Computed values

Formula  Symmetry  Theory  Magnetic moment [μB/formula unit]
Ac$_2$O$_2$Te  I4/mmm, no. 139  r2SCAN  0.00